Simulation summary

trigonal LaGeSbO₆ [P312, No. 149] by DFT (r2SCAN) -> mean phonon frequency (La) 119 cm-1, mean phonon frequency (Ge) 280 cm-1, mean phonon frequency (Sb) 246 cm-1, mean phonon frequency (O) 462 cm-1